{"compound": "FeNi3", "space_group": "C2/m, monoclinic", "method": "GGA-PBEsol", "electronic mean free path λ at T = 300 K weighted by contribution to the current [nm]": 63, "current spin polarization (majority spin positive) [%]": 91}
{"compound": "barium iron tantalate (Ba2FeTaO6)", "space_group": "Fm-3m, cubic", "method": "HSE", "ε∞": 4.83, "refractive index n": 2.20, "refractive index anisotropy (Δn)": 0.000, "sub-bandgap reflectance": 0.140, "electronic contribution to the polarizability [Å³ per formula unit]": 17.9}
{"compound": "cubic magnesium peroxide(100)", "system": "top layer O, then Mg, from the bulk band edges", "method": "HSE", "surface ionization energy [eV]": 7.07}
{"compound": "SrPd3O6", "space_group": "Cmmm, orthorhombic", "method": "r²SCAN", "N_4d(EF) of Sr in states/(eV·Sr atom)": 0.006, "N_4d(EF) of Pd in states/(eV·Pd atom)": 0.11, "N_2p(EF) of O in states/(eV·O atom)": 0.058}
{"compound": "Pt7Pd", "space_group": "Fm-3m, cubic", "method": "EAM (force field)", "remark": "without LO-TO splitting", "top zone-centre optical mode [cm^-1]": 189}
{"compound": "KZnSb", "space_group": "P-6m2, hexagonal", "method": "r2SCAN and r2SCAN+rVV10", "remark": "signs depend on the cell's orientation", "EO coefficient r22 [pm/V]": -3.97}
{"compound": "BiInS2", "space_group": "C2/m, monoclinic", "method": "r2SCAN+SOC", "remark": "The undoped crystal's own electrons and holes change the coefficient by 10 μV/K or more up to 10²⁰ per cm³ at 300 K, up to 10²⁰ at 600 K and up to 10²⁰ at 900 K, and the second set's often at heavier doping and lower temperature too. Those values hang on the overlap, and on giving electrons and holes the same relaxation time. r2SCAN can close a real gap. HSE06 gives these bands no gap", "electrical conductivity per relaxation time σ/τ of the undoped material at 300 K [×10¹⁸ per Ω m s]": 32, "electrical conductivity per relaxation time σ/τ of the undoped material at 600 K [×10¹⁸ per Ω m s]": 34, "electrical conductivity per relaxation time σ/τ of the undoped material at 900 K [×10¹⁸ per Ω m s]": 38}
{"compound": "CuZn2InSe4", "space_group": "I-42m", "system": "Zn on Cu's site, in the growth that favours it most", "method": "r2SCAN with HSE06 band edges", "E_form at the VBM (q = +1) [eV]": -0.69, "E_form at the VBM (q = 0) [eV]": 0.73}